Computed values

ZnZr6N4 [Cmcm], C at an interstitial site | DFT (r2SCAN) | binding energy of one added C atom -0.58 eV | volume that one added C atom takes up 4.6 Å³ | change of the cell's net moment with one C atom added 0.00 μB